First-principles data

At the r2SCAN+D3(BJ)-ATM level, monoclinic Mg4Pt2Ga3 intermetallic (space group C2/m) shows a unit-cell volume of 315.3 Å³ and a number of atoms in the cell of 18. At the r2SCAN+rVV10 level, cubic La3SnB (lanthanum tin boride) (space group Pm-3m) shows a cell volume V (5 atoms) of 148.9 Å³. According to GFN1-xTB (tight binding), Ti5NbN6 (space group P-3m1) has a unit cell volume (12 atoms) of 102.6 Å³. According to r²SCAN, rhombohedral LaTlS2 (lanthanum thallium sulfide) (space group R-3m) has a volume of the unit cell (hexagonal axes) of 353.0 Å³ and a number of formula units Z of 3. According to r2SCAN+U+rVV10, trigonal RbCrSnCl6 (rubidium chromium tin chloride) (space group P312) has a conventional cell volume (Z = 1) of 276.4 Å³ and a volume per atom of 30.71 Å³. According to HSE06, monoclinic RbCsPb2As2 (rubidium cesium lead arsenide) (space group C2/m) has a unit cell volume of 439.2 Å³ and a number of formula units Z of 2. According to CHGNet 0.3.0 (machine-learned potential), monoclinic CuNiO2 (copper nickel oxide) (space group C2/c) has a unit cell volume (Z = 4) of 171.6 Å³. At the r²SCAN level, tetragonal BaAgIn6 intermetallic (space group P4/mmm) shows a cell volume (8 atoms) of 222.7 Å³. According to PBE, PtNi3Sn2Si2 (space group Pm) has a conventional cell volume (8 atoms) of 123.7 Å³. According to PET-OMat-S (machine-learned potential), rhombohedral Na3LiI4 (sodium lithium iodide) (space group R-3m) has a unit cell volume (hexagonal axes) of 789.9 Å³ and a number of formula units Z of 3. According to rev-vdW-DF2, tetragonal Ba3Au2O4Br2 (space group I4/mmm) has a unit cell volume (22 atoms) of 454.7 Å³. According to r2SCAN+D3(BJ), trigonal TeAsCl (space group P3m1) has a unit cell volume (3 atoms) of 80.20 Å³. According to PET-MAD-S 1.6+D3(BJ) (machine-learned potential), SiAsS (space group P-1) has a unit cell volume of 138.6 Å³ and a number of formula units Z of 2. According to r²SCAN, Zr2SnN (space group P63/mmc) has a cell volume V of 138.3 Å³, a number of formula units Z of 2 and a volume per atom of 17.29 Å³. According to PBEsol, hexagonal InAlS3 (indium aluminum sulfide) (space group P6_3/mmc) has a conventional cell volume (Z = 2) of 206.3 Å³. According to PBE, TiCo4P (space group R3m) has a unit cell volume (hexagonal axes, 18 atoms) of 206.5 Å³. At the PET-OMAD-S (machine-learned potential) level, trigonal Au3AgIn intermetallic (space group P3m1) shows a volume of the conventional unit cell (Z = 1) of 98.88 Å³. According to SevenNet-0 (machine-learned potential), monoclinic BaSF (space group C2/m) has a cell volume V of 280.8 Å³ and a number of formula units Z of 4. According to rVV10, rhombohedral NbMoS4 (niobium molybdenum sulfide) (space group R3m) has a unit cell volume (hexagonal axes, 18 atoms) of 343.6 Å³. At the PBE+U level, LiV2OF7 (space group Cm) shows a unit cell volume (22 atoms) of 288.6 Å³ and a volume per atom of 13.12 Å³. According to r2SCAN+rVV10, cubic KCaCl3 has a cell volume (Z = 1) of 150.1 Å³ and a volume per atom of 30.02 Å³. At the PBEsol level, orthorhombic Sn2Te2Se (space group Cmc2_1) shows a unit cell volume of 580.9 Å³ and a number of formula units Z of 4. According to r²SCAN, rhombohedral ZnBeSiO4 (space group R3c) has a cell volume (hexagonal axes, Z = 18) of 1765 Å³. According to r2SCAN+rVV10, orthorhombic OsO2F (space group C222_1) has a unit cell volume of 178.6 Å³, a number of atoms in the cell of 16 and a volume per atom of 11.16 Å³. At the PBEsol level, orthorhombic ZrIn2 intermetallic (space group Fddd) shows a unit-cell volume of 537.0 Å³ and a number of atoms in the cell of 24. According to r²SCAN, cubic Na2InSb (sodium indium antimonide) (space group Fm-3m) has a unit cell volume of 423.0 Å³ and a number of formula units Z of 4. At the r²SCAN level, monoclinic CaGeS2 (space group P2_1/m) shows a unit cell volume (8 atoms) of 210.1 Å³. According to HSE06+D3, triclinic CuIn2(AsF6)F8 (space group P-1) has a volume of the conventional unit cell of 515.5 Å³ and a number of formula units Z of 2. According to LDA, TiPdCuIn (space group F-43m) has a cell volume (16 atoms) of 240.3 Å³ and a volume per atom of 15.02 Å³. At the r2SCAN+D3(BJ)-ATM level, orthorhombic KCuS (potassium copper sulfide) (space group Cmcm) shows a unit cell volume (12 atoms) of 354.3 Å³. According to PBE, Pt2Al (space group Fm-3m) has a unit-cell volume (Z = 4) of 197.5 Å³. According to r²SCAN, tetragonal Hf2Ti2O (hafnium titanium oxide) (space group P4/mmm) has a unit cell volume (5 atoms) of 80.43 Å³.